DFT results

r²SCAN predicts that ordered USe0.5S0.5 (R-3m) has a volume-specific absorption cross-section σ_abs/V of a small sphere in H₂O (400–700 nm) of 28 μm²/μm³ and a volume-specific absorption cross-section σ_abs/V of a small sphere in H₂O (700–1350 nm) of 5.8 μm²/μm³. r²SCAN gives Y3Zn4Sn2 (C2/m) a volume-specific absorption cross-section σ_abs/V of a small sphere in H₂O (400–700 nm) of 15 μm²/μm³ and a volume-specific absorption cross-section σ_abs/V of a small sphere in H₂O (700–1350 nm) of 5.2 μm²/μm³. r²SCAN predicts that Ta4GaC2 (Cmcm) has a volume-specific absorption cross-section σ_abs/V of a small sphere in H₂O (400–700 nm) of 13 μm²/μm³ and a volume-specific absorption cross-section σ_abs/V of a small sphere in H₂O (700–1350 nm) of 4.6 μm²/μm³. r²SCAN predicts that Ni3Zn2Ge (P-3m1) has a volume-specific absorption cross-section σ_abs/V of a small sphere in H₂O (400–700 nm) of 24 μm²/μm³ and a volume-specific absorption cross-section σ_abs/V of a small sphere in H₂O (700–1350 nm) of 8.1 μm²/μm³. r²SCAN gives TaCo9Al2 (P4/mmm) a volume-specific absorption cross-section σ_abs/V of a small sphere in H₂O (400–700 nm) of 13 μm²/μm³ and a volume-specific absorption cross-section σ_abs/V of a small sphere in H₂O (700–1350 nm) of 4.7 μm²/μm³. r²SCAN gives ScPd2Au8 (C2/m) a volume-specific absorption cross-section σ_abs/V of a small sphere in H₂O (400–700 nm) of 18 μm²/μm³ and a volume-specific absorption cross-section σ_abs/V of a small sphere in H₂O (700–1350 nm) of 5.1 μm²/μm³. r²SCAN gives YRhInGa4 (P4/mmm) a volume-specific absorption cross-section σ_abs/V of a small sphere in H₂O (400–700 nm) of 13 μm²/μm³ and a volume-specific absorption cross-section σ_abs/V of a small sphere in H₂O (700–1350 nm) of 5.5 μm²/μm³. r²SCAN+rVV10 predicts that Y8InSe4 (I4/m) has a volume-specific absorption cross-section σ_abs/V of a small sphere in H₂O (400–700 nm) of 24 μm²/μm³ and a volume-specific absorption cross-section σ_abs/V of a small sphere in H₂O (700–1350 nm) of 7.9 μm²/μm³. r²SCAN+rVV10 predicts that Ag2HgSnTe4 (I-42m) has a volume-specific absorption cross-section σ_abs/V of a small sphere in H₂O (400–700 nm) of 9.3 μm²/μm³ and a volume-specific absorption cross-section σ_abs/V of a small sphere in H₂O (700–1350 nm) of 4.6 μm²/μm³. r²SCAN gives Zr6CoSb2 (P-62m) a volume-specific absorption cross-section σ_abs/V of a small sphere in H₂O (400–700 nm) of 15 μm²/μm³ and a volume-specific absorption cross-section σ_abs/V of a small sphere in H₂O (700–1350 nm) of 4.7 μm²/μm³. r²SCAN predicts that LaMgIn3 (I-4m2) has a volume-specific absorption cross-section σ_abs/V of a small sphere in H₂O (400–700 nm) of 12 μm²/μm³ and a volume-specific absorption cross-section σ_abs/V of a small sphere in H₂O (700–1350 nm) of 5.2 μm²/μm³. r²SCAN gives MgCu5Al2 (P4/mmm) a volume-specific absorption cross-section σ_abs/V of a small sphere in H₂O (400–700 nm) of 18 μm²/μm³ and a volume-specific absorption cross-section σ_abs/V of a small sphere in H₂O (700–1350 nm) of 3.3 μm²/μm³.